Cs6BaF8 [Fm-3m] by DFT-r2SCAN -> unit cell volume 1733 Å³, number of formula units Z 4
LaNiRuSn$_{2}$ [I$\bar{4}$m2] by HSE12s -> unit cell volume 212.9 Å³, number of formula units Z 2
YHf2N3 [P-3m1] by DFT-HSE06 -> unit cell volume 74.17 Å³, number of formula units Z 1, volume per atom 12.36 Å³
IrCoNi$_{2}$Si$_{2}$ [P4mm] by DFT-r2SCAN -> unit cell volume (6 atoms) 70.92 Å³
lanthanum lutetium oxide [P3m1] by MACE-MPA-0 (machine-learned potential) -> unit cell volume (5 atoms) 73.37 Å³
Ca$_{2}$HgC$_{3}$N$_{6}$ [C2/m] by PET-OMAD-S (machine-learned potential) -> unit cell volume 337.7 Å³, number of atoms in the cell 24
Ca2NiH4 [C2/c] by DFT-r2SCAN -> unit cell volume 710.1 Å³, number of atoms in the cell 56
Sc$_{2}$TcGe$_{2}$ [C2/m] by DFT-r2SCAN -> unit cell volume 367.6 Å³, number of formula units Z 4
KBiO$_{2}$ [C2/c] by MACE-MPA-0 (machine-learned potential) -> unit cell volume 326.9 Å³, number of atoms in the cell 16
TiSnTe4 [P3m1] by DFT (LDA) -> unit cell volume (6 atoms) 164.8 Å³, volume per atom 27.47 Å³
BaIrPb [P4/nmm] by optB86b-vdW -> unit cell volume 172.4 Å³, number of atoms in the cell 6
PbSrF$_{4}$ [R$\bar{3}$m] by PET-MAD-S 1.6 (machine-learned potential) -> unit cell volume (hexagonal axes, Z = 3) 302.3 Å³
NaBa$_{2}$Cu$_{3}$S$_{5}$ [C2/m] by LAK -> unit cell volume (Z = 4) 974.6 Å³
rock-salt aluminum arsenide by DFT (LDA) -> unit cell volume 141.8 Å³, number of formula units Z 4
Ta$_{3}$V$_{3}$SiGe$_{2}$ [P$\bar{6}$2m] by DFT-PBEsol -> unit cell volume (9 atoms) 132.6 Å³, volume per atom 14.73 Å³
CuPt [Pmma] by DFT-r2SCAN -> unit cell volume 53.84 Å³, number of atoms in the cell 4